| formula | space group | functional | average Bader charge of Li [e] | average Bader charge of Mg [e] | average Bader charge of Mn [e] | average Bader charge of Br [e] |
|---|---|---|---|---|---|---|
| rhombohedral Br$_{6}$Li$_{2}$MgMn | R3 | r2SCAN+U | 0.91 | 1.72 | 1.38 | -0.82 |